Simulation summary

At the r²SCAN + spin-orbit coupling level, electrons in BiMg2GaO6 (R3) shows a highest power factor over relaxation time (300 K) of 2.4 ×10¹⁰ W/(m K² s), a highest power factor over relaxation time (600 K) of 6.5 ×10¹⁰ W/(m K² s) and a highest power factor over relaxation time (900 K) of 11 ×10¹⁰ W/(m K² s).
At the HSE06 + spin-orbit coupling level, p-type carriers in cubic perovskite PbRbCl₃ (Pm3̄m) shows a highest power factor over relaxation time (300 K) of 1.6 ×10¹⁰ W/(m K² s), a highest power factor over relaxation time (600 K) of 4.4 ×10¹⁰ W/(m K² s) and a highest power factor over relaxation time (900 K) of 8.1 ×10¹⁰ W/(m K² s).